First-principles data

## Ti2TaSn (space group Cmcm)
r2SCAN+SOC results
cell volume: 285.9 Å³
number of atoms in the cell: 16

## ScMgZr2 (space group P3m1)
r2SCAN meta-GGA results
cell volume: 95.24 Å³
number of atoms in the cell: 4
volume per atom: 23.81 Å³

## Sr2Pt3LiSb4 (space group P-4m2)
r2SCAN+SOC results
unit-cell volume: 235.3 Å³
number of formula units Z: 1

## In2GaAl2P5 (space group I-4m2)
r2SCAN+rVV10 results
unit cell volume: 445.2 Å³
number of formula units Z: 2

## Sn2Bi2STe4 (space group P-3m1)
rVV10 results
volume of the unit cell (9 atoms): 298.7 Å³

## Sc5Sn4 (space group Pnma)
r2SCAN meta-GGA results
unit cell volume: 854.3 Å³
number of formula units Z: 4

## CdZn4S3Te2 (space group R3m)
HISS results
unit cell volume (hexagonal axes): 723.4 Å³
number of formula units Z: 3

## NaCl-type strontium monosulfide
DFT (PBEsol) results
volume of the conventional unit cell: 212.6 Å³
number of formula units Z: 4

## YNiB2 (space group Amm2)
HSE06 hybrid DFT results
volume of the unit cell: 108.4 Å³
number of formula units Z: 2

## Na2SiO3 (disodium metasilicate) (space group Cmc2_1)
r2SCAN meta-GGA results
unit cell volume: 304.8 Å³
number of atoms in the cell: 24

## Hf2TiO5 (space group P1)
r2SCAN+U results
volume of the unit cell: 688.8 Å³
number of atoms in the cell: 56

## TaMoTe4 (space group Pm)
r2SCAN+rVV10 results
unit-cell volume (Z = 1): 156.8 Å³

## half-Heusler LiInGe
r2SCAN meta-GGA results
cell volume (12 atoms): 252.2 Å³

## MgInAl (space group Imma)
HSE06 hybrid DFT results
unit cell volume (Z = 4): 269.9 Å³

## CaLi4P2 (space group R-3m)
MACE-MPA-0 (machine-learned potential) results
unit cell volume (hexagonal axes, Z = 3): 351.6 Å³

## Na4Cd2CS2 (space group P4/mmm)
PET-OMat-S (machine-learned potential) results
volume of the unit cell (9 atoms): 193.7 Å³
volume per atom: 21.53 Å³

## AgZn3GaS5 (space group C222_1)
HSE06 hybrid DFT results
unit cell volume (Z = 4): 825.6 Å³

## K3SbTe3 (space group R3m)
r2SCAN meta-GGA results
cell volume (hexagonal axes, Z = 3): 841.9 Å³

## Sr16Sn7TeO32 (space group P2/m)
r2SCANh results
unit cell volume: 837.2 Å³
number of formula units Z: 1

## ordered Cd0.5Hg0.5S (space group P2_1/m)
rev-vdW-DF2 results
unit cell volume (8 atoms): 199.0 Å³

## In4PAs3 (space group P-4m2)
DFT-LDA results
cell volume V: 217.0 Å³
number of formula units Z: 1
volume per atom: 27.13 Å³

## Ga3N2P (space group P3m1)
PET-OMAD-S (machine-learned potential) results
unit cell volume: 167.0 Å³
number of atoms in the cell: 12

## C14H14Cl2N4Pb (space group P2/c)
r2SCAN+rVV10 results
cell volume V: 814.8 Å³
number of atoms in the cell: 70

## HfSSe (space group P-3m1)
PET-OMat-S+D3(BJ) (machine-learned potential) results
unit cell volume (6 atoms): 137.3 Å³